Simulation summary

Task: estimate the PBEsol+DMFT result for FeS (P-6m2, No. 187) (P = 12 GPa) (remark: not the ground state).
Answer: largest local d moment surviving at long times in the paramagnet 1.115 Bohr magnetons, maximum equal-time d-shell moment 2.010 Bohr magnetons and m*/m_band 2.359

Task: estimate the r²SCAN+rVV10 shifted to the HSE06 gap result for Sn2SBrCl (P2/c, No. 13).
Answer: calculated absorption onset energy minus bandgap 0.43 eV, direct absorption edge (α = 10 μm⁻¹) 2.76 eV, coefficient of direct absorption for 589 nm light 1.9 per μm and ideal solar cell efficiency η (thickness L = 0.5 μm, direct absorption) 17.8 %